DFT results

Mn6La2Sr4O13 in Fmmm
functional: PBE+U
remark: another spin order may be lower
total magnetic moment: 10.0 μB per formula unit

Ti4MnAl3 in P4/mmm
functional: PBEsol
total spin moment: 0.2 μB per formula unit

NbScOSe3 in R-3m
functional: r²SCAN+rVV10
net magnetic moment: 0.00 μB per formula unit

niobium trisulfide in P21/m
functional: r²SCAN+rVV10
total magnetic moment: 0.00 μB/formula unit